{"compound": "BiHf2Ir2PtScSnTe", "space_group": "Imm2, orthorhombic", "method": "DFT-HSE06", "theoretical band gap [eV]": 0.44}
{"compound": "Mg5Ga2 on 6H-SiC(0001)", "method": "DFT-r2SCAN", "interface energy per unit area [J/m^2]": 1.28}
{"compound": "ordered In0.5Al0.5S", "space_group": "C2/m, monoclinic", "system": "300 K", "method": "r2SCAN+rVV10", "median v_g (heat carriers, highest-κ direction) [km s⁻¹]": 2.7, "median lifetime of heat-carrying phonons along the direction of highest thermal conductivity [ps]": 1.6}
{"compound": "HgSeSn4Te4", "space_group": "I4mm, tetragonal", "system": "strained +1.5% in shear between [110] and [001]", "method": "SevenNet-l3i5 (machine-learned potential)", "strain energy [meV per atom]": -1.013, "shear stress τ [GPa]": 0.029}
{"compound": "ordered Rb1.5Li0.5TlI3", "space_group": "C2/m, monoclinic", "method": "r2SCAN+rVV10", "theoretical smallest direct band-gap energy E_g,dir [eV]": 3.50, "theoretical electronic band gap E_g with SOC included [eV]": 3.15}
{"compound": "Pbam Ca2SnO4(111) on Fddd SrN6(113)", "method": "r2SCAN+rVV10", "separation work [J/m^2]": 0.84, "shortest interatomic distance across the interface [Å]": 2.41, "interface dipole barrier [eV]": -0.39}
{"compound": "AsGeLiNi5Zn2", "space_group": "R3m, rhombohedral", "method": "r2SCAN+rVV10", "ρ_calc [g/cm3]": 8.37, "energy relative to the most stable decomposition products [meV per atom]": 92, "cohesive energy per atom [eV atom⁻¹]": 3.93, "D(E_F) [per eV per atom]": 0.53}
{"compound": "BaO6SiTe", "space_group": "P-31c, trigonal", "method": "DFT-r2SCAN", "shear elastic modulus [GPa]": 56.4, "modulus of elasticity in tension [GPa]": 146, "ν": 0.29, "ρ_calc [g/cm3]": 5.14, "hydrostatic bulk modulus [GPa]": 110, "universal elastic anisotropy index": 1.4}